First-principles data

compound & space group & case & theory & result & experiment \\
\hline
ZnHg₄Se₂Te₃ & I-4m2 & fixed CdHg₄Se₂Te₃ cell & SevenNet-l3i5 (machine-learned potential) & polycrystalline shear modulus in the Voigt-Reuss-Hill approximation 13.76 GPa; aggregate Young's modulus Y (VRH) 36.10 GPa; elastic stiffness c11 56.12 GPa; elastic stiffness c12 13.96 GPa; elastic stiffness c13 26.38 GPa; elastic stiffness c33 41.68 GPa & - \\
rock-salt ZnO & Fm-3m & - & LDA+U & polycrystalline shear modulus in the Voigt-Reuss-Hill approximation 92.67 GPa; aggregate Young's modulus Y (VRH) 243.2 GPa; elastic stiffness c11 300.9 GPa; elastic stiffness c12 173.6 GPa; elastic stiffness c44 119.2 GPa & ZnO (P63mc): shear modulus = 44.3 GPa, Young's modulus = 123 GPa (298 K, isotropic average from single-crystal elastic constants) \\